Computed values

r²SCAN run on Ca4Al6WO16 (I-4) (remark: has imaginary modes) finished: most imaginary phonon frequency = -30 cm-1, highest phonon frequency = 976 cm-1, highest longitudinal phonon frequency at gamma = 976 cm-1
r²SCAN run on CaNiOTe (#11) (remark: has imaginary modes) finished: most imaginary phonon frequency = -55 cm-1, highest phonon frequency = 553 cm-1, highest longitudinal phonon frequency at gamma = 537 cm-1